phonons alone in r2SCAN, at 300 K run on AlB2-type TiB2 (P6/mmm) finished: r2SCAN electron mean free path at 300 K, including any spin-orbit correction = 37.8 nm, intrinsic (phonon-limited) resistivity ρe-ph at T = 300 K (r²SCAN plus SOC correction, if any) = 6.69 uOhm cm
phonons alone in r2SCAN, at 300 K run on tetragonal Ag8In (I4/mmm, #139) finished: r2SCAN electron mean free path at 300 K, including any spin-orbit correction = 25.6 nm, intrinsic (phonon-limited) resistivity ρe-ph at T = 300 K (r²SCAN plus SOC correction, if any) = 4.21 uOhm cm
the Boltzmann equation for a metal (on r2SCAN's electron-phonon coupling, with PBEsol's spin-orbit correction) run on CrB-type BTa finished: r2SCAN electron mean free path at 300 K, including any spin-orbit correction = 16.5 nm, intrinsic (phonon-limited) resistivity ρe-ph at T = 300 K (r²SCAN plus SOC correction, if any) = 11.14 uOhm cm, electrical resistivity of a square nanowire 8 nm wide at 300 K (r2SCAN, with any SOC correction) = 26.0 uOhm cm, Drude relaxation time at 300 K (r2SCAN, with any spin-orbit correction) = 21.0 fs, resistivity along the most resistive direction divided by that along the least resistive (r²SCAN, any spin-orbit correction included) = 1.48, phonon-limited resistivity at 300 K along the most conductive direction (r2SCAN, with any spin-orbit correction) = 9.93 uOhm cm
the Boltzmann equation for a metal (on r2SCAN's electron-phonon coupling, with PBEsol's spin-orbit correction) run on YRe2 (P63/mmc) finished: r2SCAN electron mean free path at 300 K, including any spin-orbit correction = 3.4 nm, intrinsic (phonon-limited) resistivity ρe-ph at T = 300 K (r²SCAN plus SOC correction, if any) = 52.85 uOhm cm, electrical resistivity of a square nanowire 8 nm wide at 300 K (r2SCAN, with any SOC correction) = 53.3 uOhm cm, Drude scattering time τ at 300 K = 6.96 fs, resistivity along the most resistive direction divided by that along the least resistive (r²SCAN, any spin-orbit correction included) = 1.30, phonon-limited resistivity at 300 K along the most conductive direction (r2SCAN, with any spin-orbit correction) = 44.67 uOhm cm